{"formula": "Mn4FeNi5", "sg": "C2/m", "xc": "MACE-MPA-0 (machine-learned potential)", "unit cell volume (20 atoms) [Å³]": 249.7}
{"formula": "monoclinic Ag2ScVS4", "sg": "C2/m, no. 12", "xc": "r2SCAN meta-GGA", "conventional cell volume [Å³]": 340.2, "number of atoms in the cell": 16}